Computed values

1. zirconium dioxide (space group C2/m): r2SCAN density 4.30 g/cm³, energy above competing phases 162 meV/atom, cohesive energy 7.37 eV/atom [experiment: ZrO2 (phase not stated): density = 6.1 g/cm³ (ceramic, hot isostatically pressed), cohesive energy = 7.6 eV per atom]
2. magnesium tungstate (space group Pbcn): r2SCAN energy above hull 49 meV/atom, cohesive energy 6.11 eV/atom, density 6.75 g/cm³, formation energy with spin-orbit coupling -2.596 eV/atom [experiment: MgWO4 (P2/c): density = 6841 kg/m³, formation enthalpy = -366.3 kcal/mol (298 K)]
3. Sr2InSbO6 (space group P21/c), neutral In-on-Sb antisite, 40-atom cell: PBEsol (remark: doubtful: the moment doesn't fit the electron count, so bands are partly filled on this k-mesh) net spin moment of the cell 1.762 μB, largest spin moment on one atom 0.184 μB
4. YRhIn (space group P-62m): r2SCAN (remark: has imaginary modes; without LO-TO splitting) top optical phonon 184 cm⁻¹
5. Cs3Tl2InO6 (space group C2/m): r2SCAN+D4 energy of formation -1.3 eV per atom
6. C15H18O5S2 (space group Cc): r2SCAN+rVV10 energy above hull 232 meV/atom, cohesive energy 4.68 eV/atom, density 1.56 g/cm³
7. AlB2-type uranium disilicide(11-20) surface, t_film = 6.0 Å: SevenNet-0 (machine-learned potential) surface energy 1.2 J/m²
8. Zr6Ta3Ir2Rh (space group Cmmm), +0.75% biaxial strain in the (100) plane: optB88-vdW theoretical band gap 0.0 eV